CuBiOTe (P4/nmm) by PBEsol -> volume of the conventional unit cell 152.3 Å³, number of formula units Z 2
TaCl4 (#124) by PBEsol -> volume of the conventional unit cell (10 atoms) 308.1 Å³, volume per atom 30.80 Å³
AlSbTe (#62) by r2SCAN -> volume of the conventional unit cell (Z = 4) 385.8 Å³, volume per atom 32.15 Å³
In5GaAs3Bi3 (P3m1) by PBEsol -> volume of the conventional unit cell (Z = 1) 382.6 Å³, volume per atom 31.88 Å³
Sc3Fe8Al (R3m) by r2SCAN -> volume of the conventional unit cell (hexagonal axes) 510.5 Å³, number of formula units Z 3
Ba2CuO3 (#71) by r2SCAN -> volume of the conventional unit cell (Z = 2) 204.2 Å³, volume per atom 17.02 Å³
Zn4NiAgGa2 (#123) by SevenNet-l3i5 (machine-learned potential) -> volume of the conventional unit cell (8 atoms) 122.3 Å³
CrGeTe2 (#58) by PET-OMat-S (machine-learned potential) -> volume of the conventional unit cell (8 atoms) 206.9 Å³